DFT results

r2SCAN predicts that AlB<sub>2</sub>N<sub>3</sub> [I-4m2, no. 119] has a volume of 7.3 Å³/atom. r²SCAN+rVV10 gives Sc2SnPo4 [C2/m] a volume of 33.9 Å³/atom. SevenNet-l3i5 (machine-learned potential) gives GaInCd<sub>3</sub>MgCa<sub>6</sub> [I4mm, no. 107] a volume of 28.5 Å³/atom. HSE06 gives Ag<sub>2</sub>CuSr<sub>3</sub>As<sub>3</sub> [R32, no. 155] ((10-10) biaxial strain, ε = -3%) a volume of 23.5 Å³/atom. r2SCAN predicts that PdCaSi [P2<sub>1</sub>/c, no. 14] has a volume of 19.6 Å³/atom. HSE06 predicts that Ni<sub>2</sub>ZrP<sub>2</sub> [I4/mmm, no. 139] ((100) biaxial strain, ε = +0.5%) has a volume of 12.8 Å³/atom. r2SCAN gives Ag<sub>3</sub>Y<sub>7</sub> [P6<sub>3</sub>mc, no. 186] a volume of 28.8 Å³/atom. r2SCAN gives In3Ga3P5As [P3m1] (+2% uniaxial strain along [1-100]) a volume of 23.6 Å³/atom. r²SCAN+rVV10 predicts that CuNpCsPo<sub>3</sub> [Cmcm, no. 63] has a volume of 36.8 Å³/atom. r²SCAN+rVV10 predicts that Sc2PoS2 [Immm] has a volume of 25.6 Å³/atom. r2SCAN gives BaSr2AlO4F [I4/mcm] a volume of 14.8 Å³/atom. r2SCAN gives Th<sub>4</sub>NiN<sub>4</sub> [I4/mmm, no. 139] a volume of 16.7 Å³/atom.